Task: estimate the DFT (r2SCAN) result for MgFe4B4 [P42/n].
Answer: energy above hull 82 meV/atom, cohesive energy 5.17 eV/atom, states at Fermi level 0.19 per eV per atom, unenhanced Sommerfeld coefficient 4.14 mJ/(mol K²) and density 5.36 g/cm³

Q: What does DFT (r2SCAN) give for orthorhombic Ta3RuB7 [#63]?
A: The energy above hull is 113 meV/atom, the cohesive energy is 7.25 eV/atom, the states at Fermi level is 0.21 per eV per atom, the unenhanced Sommerfeld coefficient is 5.4 mJ/(mol K²), the density is 11.57 g/cm³ and the formation energy with spin-orbit coupling is -0.558 eV/atom.

Q: What does DFT (r2SCAN) give for tetragonal Ca2IrPd3Si4 [#115]?
A: The energy above hull is 55 meV/atom, the cohesive energy is 5.04 eV/atom, the states at Fermi level is 0.35 per eV per atom, the unenhanced Sommerfeld coefficient is 8.4 mJ/(mol K²), the density is 6.83 g/cm³ and the formation energy with spin-orbit coupling is -0.806 eV/atom.

Task: estimate the DFT (r2SCAN) result for tetragonal MgAg3Zn2 [#123].
Answer: energy above hull 13 meV/atom, cohesive energy 2.31 eV/atom, states at Fermi level 0.25 per eV per atom, unenhanced Sommerfeld coefficient 3.54 mJ/(mol K²) and density 8.12 g/cm³

Q: What does DFT (r2SCAN) give for SrRuIn4 [Cmcm]?
A: The energy above hull is 123 meV/atom, the cohesive energy is 3.24 eV/atom, the states at Fermi level is 0.68 per eV per atom, the unenhanced Sommerfeld coefficient is 9.66 mJ/(mol K²) and the density is 7.32 g/cm³.

Q: What does DFT (r2SCAN) give for hexagonal Mg6PdSn2 [#189]?
A: The energy above hull is 43 meV/atom, the cohesive energy is 2.63 eV/atom, the states at Fermi level is 0.34 per eV per atom, the unenhanced Sommerfeld coefficient is 7.29 mJ/(mol K²), the density is 4.24 g/cm³ and the formation energy with spin-orbit coupling is -0.306 eV/atom.

Task: estimate the DFT (r2SCAN) result for TaGa2Al [I-4m2].
Answer: energy above hull 0.0 meV/atom, cohesive energy 4.60 eV/atom, states at Fermi level 0.14 per eV per atom, unenhanced Sommerfeld coefficient 1.28 mJ/(mol K²), density 9.28 g/cm³ and formation energy with spin-orbit coupling -0.288 eV/atom

Q: What does DFT (r2SCAN) give for FePt6Ag [P4/mmm]?
A: The energy above hull is 30 meV/atom, the cohesive energy is 5.36 eV/atom, the states at Fermi level is 0.79 per eV per atom, the unenhanced Sommerfeld coefficient is 14.88 mJ/(mol K²), the density is 18.29 g/cm³ and the formation energy with spin-orbit coupling is -0.138 eV/atom.